First-principles data

## lutetium oxide (Lu4O5) in P63/mmc, No. 194
r²SCAN results
volume of the conventional unit cell: 276.5 Å³
number of atoms in the cell: 18

## cesium cadmium gold sulfide (CsCdAuS2) in Cccm, No. 66
r2SCAN+rVV10 results
volume of the conventional unit cell: 554.4 Å³
number of atoms in the cell: 20
volume per atom: 27.72 Å³

## thallium zinc gallium sulfide (TlZn2Ga3S8) in P-4, No. 81
r2SCAN+rVV10 results
unit-cell volume: 303.2 Å³
number of formula units Z: 1

## SnGe4Si in P21
GGA-PBE results
unit cell volume: 305.9 Å³
number of atoms in the cell: 12

## Ca2Zn2S3Se in Pm, No. 6
r²SCAN results
cell volume (8 atoms): 196.3 Å³
volume per atom: 24.53 Å³

## BiNiO3 in R3c
GGA-PBEsol results
volume of the unit cell (hexagonal axes, 30 atoms): 333.0 Å³
volume per atom: 11.10 Å³

## 3C-Ag
EAM (force field) results
cell volume V (4 atoms): 68.40 Å³

## bcc V
GGA-PBEsol results
volume of the conventional unit cell (2 atoms): 25.90 Å³

## InAlAsSb in Pm
LDA results
cell volume: 222.6 Å³
number of atoms in the cell: 8

## GeIn2S2Te2 in I-4m2
GGA-PBEsol results
volume of the conventional unit cell: 362.4 Å³
number of formula units Z: 2

## intermetallic NaGaSn2 in Pna21, No. 33
r²SCAN results
unit cell volume: 428.8 Å³
number of formula units Z: 4
volume per atom: 26.80 Å³

## HgGa4P4S in R3m, No. 160
HSE results
unit-cell volume (hexagonal axes, 30 atoms): 638.4 Å³
volume per atom: 21.28 Å³

## silver bismuth sulfide (AgBiS2) in Pnma, No. 62
r²SCAN results
unit-cell volume: 404.2 Å³
number of atoms in the cell: 16

## intermetallic Sc4Ga5Al in P4/m, No. 83
r²SCAN results
unit cell volume: 185.2 Å³
number of formula units Z: 1
volume per atom: 18.52 Å³

## intermetallic Ag5Zn in P-6m2, No. 187
optB86b-vdW results
volume of the unit cell: 100.4 Å³
number of formula units Z: 1

## Al3N2As in P3m1, No. 156
r²SCAN results
unit cell volume (12 atoms): 165.6 Å³